Calculations on MnP-type rhodium germanide with DFT (r2SCAN) yield a Re(ε) at 633 nm of 13 and an Im(ε) at 633 nm of 20. Calculations on Rh2Pd3 (space group I4/mmm) (on the lattice of Rh2Ni3) with DFT-PBEsol yield a minimum optical phonon frequency ω_min at the Γ point (imaginary modes negative) of 147.9 cm⁻¹. With r2SCAN+U, we obtain for Ca4ZnFe3Si8O24 (space group P2) a magnetisation μ0M of 0.10 T. With DFT (r2SCAN), we obtain for Y2NiGe3 (space group Pmm2) an ε″ (interband, 3 eV) of 15 and an ε″ (interband, 5 eV) of 9.9. With DFT (r2SCAN), we obtain for Ba2AuIn7 (space group P-4m2) a L* value of 81, an a* coordinate in CIELAB color space of 1, a b* (CIELAB color) of -2 and a C* (CIELAB color) of 2. With DFT (r2SCAN), we obtain for Co3B (tricobalt boride) (space group Pnma) a logarithmic volume derivative of the magnetic moment of 1.02 and a K of 241 GPa. Calculations on pyrochlore cadmium pyrotantalate with DFT (r2SCAN) yield an average partial charge on cadmium by Bader partitioning of 1.36 e, an average partial charge on tantalum by Bader partitioning of 3.08 e and an average partial charge on oxygen by Bader partitioning of -1.27 e. With r2SCAN+rVV10, we obtain for CsPdSn (space group Pnma) a magnetic moment per atom of 0.00 Bohr magnetons per atom. Calculations on AgAmBr6 (space group C2/m) with r2SCAN+rVV10 yield an Ag-projected spin moment magnitude from a calculation with spin-orbit coupling of 0.30 μB, an Am-projected spin moment magnitude from a calculation with spin-orbit coupling of 5.19 μB and a Br-projected spin moment magnitude from a calculation with spin-orbit coupling of 0.16 μB. With DFT (r2SCAN), we obtain for LaMg2In3 (space group P63/mmc) an absorption cross section per unit volume of a small sphere in water from 400 to 700 nm of 14 μm²/μm³ and an absorption cross section per unit volume of a small sphere in water from 700 to 1350 nm of 3.7 μm²/μm³. With DFT (r2SCAN), we obtain for Pd3Cu3Sn2 (space group P-6m2) a ΔEf of -0.24 eV/atom. Calculations on MgZn2Te3 (space group Cc) with GLLB-SC yield a theoretical bandgap Eg from the GLLB-SC potential of 2.71 eV. Calculations on Pd8Ge2As (space group Immm) with DFT (r2SCAN) yield a ΔEf of -0.37 eV/atom. With r2SCAN+rVV10 with HSE06 band edges, we obtain for Se_Hg in Mg2HgSe3 (space group Cc) (remark: further charges may be stable) a number of unpaired electrons (q = +2) of 0.00, a number of unpaired electrons (q = +1) of 1, a number of unpaired electrons (q = 0) of 0.00 and a number of unpaired electrons (q = -2) of 0.00. Calculations on AgCuCrF6 (110) (space group C2/c) (terminated by Cu (out of CuCrF), with 2 F (out of 3 F), F (out of 3 F), CrF (out of CuCrF) and F beneath, from the bulk band edges) with r2SCAN+U yield a CBM depth below vacuum of 5.15 eV. Calculations on a Ti(0001) contact to ML MoTe2 with r2SCAN+rVV10 with HSE06 band edges (remark: this method failed a lab check: a barrier's change between two contacts, against spectra) yield a barrier height ΦBn of 0.641 eV and a barrier height ΦBp of 0.735 eV. Calculations on CrMoO4 (space group Cmmm) with hybrid DFT (HSE06) yield a size of the largest magnetic moment inside any chromium atomic sphere of 2.46 μB and a size of the largest magnetic moment inside any molybdenum atomic sphere of 0.59 μB. Calculations on ZnSn(BO3)2 (space group R-3) with DFT (r2SCAN) yield a ratio of bulk to shear moduli (K/G) of 2.19, a compressional wave velocity of 7.24 km s⁻¹, a shear-wave speed cs of 3.86 km s⁻¹, an average sound velocity of 4.31 km s⁻¹, a θD of 603 K and a minimal lattice thermal conductivity (k_min) of 1.8 W/m-K. Calculations on YWN3 (space group Pmc21) with DFT (r2SCAN) yield a binding energy per atom relative to free atoms (SOC included) of 6.38 eV/atom. Calculations on the CoSi2/H-terminated diamond(001) metal-semiconductor junction with DFT (r2SCAN) yield a specific interfacial energy of 2.12 J/m2. With PET-OMAD-S+D3(BJ) (machine-learned potential), we obtain for Bi2SeS3 (space group Cm) a ΔEf of -0.44 eV/atom. With DFT (r2SCAN), we obtain for the Pt3In/Si(111) metal-semiconductor junction a specific interfacial energy of -1.00 J/m2. With r2SCAN with HSE06 band edges, we obtain for Mn on the Y site in SrYF₅ (strontium yttrium fluoride) (space group C2/c) a number of unpaired electrons (q = +4) of 4, a number of unpaired electrons (q = +1) of 3, a number of unpaired electrons (q = 0) of 4, a number of unpaired electrons (q = -1) of 5 and a number of unpaired electrons (q = -2) of 4. Calculations on C6H3ClF5N (space group P-1) with r2SCAN+rVV10 yield a minimum H–N interatomic distance of 1.04 angstrom, a minimum C–F interatomic distance of 1.33 angstrom, a distance between nearest carbon atoms of 1.38 angstrom and a minimum H–Cl interatomic distance of 1.97 angstrom. With DFT-PBEsol, we obtain for Ag2SnSiTe4 (space group Fmm2) a cell length a of 8.511 angstrom, a unit-cell parameter b of 10.05 angstrom, a unit cell dimension c of 11.50 angstrom, a ρ_calc of 5.889 g/cm³ and an average nearest-neighbour interatomic distance of 2.641 angstrom. Calculations on Y3NiTe (space group C2/m) with r2SCAN+rVV10 yield an atomic volume of 25.7 Å³ per atom. Calculations on CoNi7Pt4 (space group P-1) with DFT (r2SCAN) yield a magnetic moment per atom of 0.76 Bohr magnetons per atom. Calculations on La on Zn's site in La3ZnAlS7 (space group P63) with r2SCAN with HSE06 band edges yield a (+/0) CTL above the VBM of 2.67 eV, a donor ionization energy (+/0) of 0.64 eV, an acceptor ionization energy (0/-) of 2.74 eV, a (0/-) CTL below the CBM of 0.57 eV, a (-/2-) CTL above the VBM of 3.28 eV and a (-/2-) CTL below the CBM of 0.03 eV. With DFT (r2SCAN), we obtain for Sr2GaGe6 (space group C2/m) a (ρλ)_max (worst transport axis) of 124 ×10⁻¹⁶ Ω m². Calculations on pyrochlore indium germanate with DFT (r2SCAN) yield a mean phonon frequency ⟨ω⟩ for In atoms of 145 cm⁻¹, a mean phonon frequency ⟨ω⟩ for Ge atoms of 290 cm⁻¹ and a mean phonon frequency ⟨ω⟩ for O atoms of 481 cm⁻¹. Calculations on V2WMo2 (space group C2/m) with DFT (r2SCAN) yield an elastic modulus c44 of 86.3 GPa, an elastic modulus c55 of 92.3 GPa, an elastic modulus c66 of 131 GPa, an elastic modulus c15 of -20.4 GPa, an elastic modulus c25 of -15.7 GPa and an elastic modulus c35 of 31.0 GPa. Calculations on CaAl2Se4 (space group Cccm) (calculated at 300 K) with r2SCAN+rVV10 yield a median velocity of phonons carrying heat along the best-conducting direction of 1.8 km s⁻¹ and a median lifetime of the phonons responsible for heat conduction along the easiest heat-flow direction of 6.2 ps.